We ran r2SCAN+rVV10 on glassy Si19.8La11.7Zr7.4O39.8N21.4 (remark: a learned potential made the glass) and found that its mean Born charge (La) is 4.12 e, its mean Born charge (N) is -2.66 e, its mean Born charge (O) is -2.27 e, its mean Born charge (Si) is 3.27 e and its mean Born charge (Zr) is 4.65 e. We ran DFT (PBEsol) on Mn1 Ru3 Sc2 Si4 (C222, No. 21) (remark: doubtful: it relaxed to a cell whose proportions differ from the given one's by over 8%) and found that its volume is 15.2 Å³ per atom. We ran r2SCAN+rVV10 on Cs5GeAs3 (Pnma) and found that its band centre from the valence band top (filled shells, As 4s) is -9.39 eV, its electrons per atom (filled shells, As 4p) is 4.3 and its band centre from the valence band top (filled shells, As 4p) is -1.14 eV. When a Fe-on-Zn substitution (Fe_Zn) in chalcopyrite zinc germanium diphosphide (I-42d, No. 122) is calculated with r2SCAN with HSE06 band edges, the unpaired electrons (charge +1) is 5, the unpaired electrons (charge 0) is 4 and the unpaired electrons (charge -1) is 3. We ran r2SCAN meta-GGA on Er5Rh4Ge10 (P4/mbm) and found that its electrons per atom (filled shells, Er 5d) is 2.1, its band centre from the Fermi level (filled shells, Er 5d) is -2.93 eV, its electrons per atom (filled shells, Rh 4d) is 8.4, its band centre from the Fermi level (filled shells, Rh 4d) is -3.12 eV, its electrons per atom (filled shells, Ge 4s) is 1.4 and its band centre from the Fermi level (filled shells, Ge 4s) is -8.89 eV. We ran r2SCAN meta-GGA on a Si-on-Ga substitution (Si_Ga) (site 2 of 3) in ordered SrGa1.5Al0.5 (P-6m2, No. 187) (1/12 substitution) (remark: doubtful) and found that its substitution energy is -0.15 eV. When F6 Tl2 V1 (Immm, No. 71) is calculated with HSE06 hybrid DFT, the sizes of the largest moments within atomic spheres (V) is 0.78 μB. We ran r2SCAN+rVV10 on glassy SiC1.857 (density 2.462 g/cm³) (remark: a learned potential made the glass) and found that its Cahill-Pohl minimum thermal conductivity at 300 K is 1.5 W/(m K), its Cahill-Pohl minimum thermal conductivity at high temperature is 2.3 W/(m K), its longitudinal speed of sound is 9.83 km/s and its transverse speed of sound is 5.91 km/s. When a K-on-Ba substitution (K_Ba) in Ba6 S2 Se1 Te3 (C2/m, No. 12) (8j site at (0.25, 0.33, 0.73)) is calculated with r2SCAN+rVV10 with HSE06 band edges (remark: further charges may be stable), the transition level above valence band (0/-1) is 0.42 eV and the transition level below conduction band (0/-1) is 1.93 eV. When Br4 F2 Rb2 Ti1 (I4/mmm, No. 139) is calculated with r2SCAN+rVV10, the energy above hull is 34 meV/atom, the cohesive energy is 3.89 eV/atom and the density is 3.77 g/cm³. When O1 Se1 Sn1 (P31, No. 144) (+0.5% isotropic strain within the (0001) plane) is calculated with DFT (PBEsol), the volume is 24.6 Å³ per atom. We ran r2SCAN meta-GGA on Ba2 Ca1 Mg1 (P4/mmm, No. 123) and found that its electrons per atom (filled shells, Ba 5p) is 6.0 and its band centre from the Fermi level (filled shells, Ba 5p) is -14.40 eV. We ran r2SCAN+rVV10 on Br6 Li1 Pa1 Rb1 (P-31c, No. 163) and found that its band centre from the valence band top (filled shells, Br 4p) is -3.35 eV. When MnPuF6 (Fm-3m) is calculated with r2SCAN+U, the energy above hull is 47 meV/atom and the density is 4.45 g/cm³. We ran HSE06 hybrid DFT on C20H34N4O8Pd (P-1, No. 2) and found that its theoretical band gap is 4.16 eV. We ran r2SCAN meta-GGA on Nd1 Re4 Si2 (Pnnm, No. 58) and found that its mean Bader basin volume (Nd) is 18.1 Å³, its mean Bader basin volume (Re) is 17.3 Å³ and its mean Bader basin volume (Si) is 15.0 Å³. When a Ca-on-Zr substitution adjacent to an Y-on-Zr substitution (Ca_Zr–Y_Zr) in monoclinic zirconium oxide (P21/c, No. 14) is calculated with HSE06 hybrid DFT (remark: the host may rearrange around Ca_Zr–Y_Zr(0); the host may rearrange around Ca_Zr(0); the host may rearrange around Y_Zr(+1)), the binding energy (positive if they attract) (Fermi level at the host's own trapped hole's level) is 0.69 eV. We ran r2SCAN meta-GGA on C3 In2 N6 (R32, No. 155) and found that its mean electron mass is 1.24 electron masses. When O6 Pb1 Ru1 Te1 (P312, No. 149) (+2% isotropic strain within the (0001) plane) is calculated with DFT (PBEsol), the theoretical band gap is 0.00 eV. When OsSe2Cl12 (Fdd2) is calculated with r2SCAN+rVV10, the field gradient Vzz (Se) is -15.2 ×10²¹ V/m² and the field gradient's asymmetry (Se) is 0.13. We ran r2SCAN+rVV10 on Cu1 F8 Ta1 (Immm, No. 71) and found that its net moment is 0.00 μB per atom. When KAsF4 (C2) (+0.75% biaxial strain in the (001) plane) is calculated with r2SCAN meta-GGA, the lowest optical phonon at the zone centre (negative if imaginary) is 89.30 cm⁻¹, the mean electronic relative permittivity is 2.131 and the long-wavelength refractive index (mean over directions) is 1.460. We ran r2SCAN+rVV10 on LiPb2BiTe4 (P2/m) and found that its mean Bader charge (Li) is 0.90 e, its mean Bader charge (Pb) is 0.76 e, its mean Bader charge (Bi) is 0.82 e and its mean Bader charge (Te) is -0.81 e. We ran r2SCAN+U+rVV10 on CrF3·9H2O (R3) and found that its field gradient Vzz (Cr) is 0.39 ×10²¹ V/m², its field gradient's asymmetry (Cr) is 0.00, its quadrupole coupling size (Cr) is 1.41 MHz, its highest NQR line (Cr) is 0.703 MHz, its field gradient Vzz (F) is -1.35 ×10²¹ V/m² and its field gradient's asymmetry (F) is 0.79.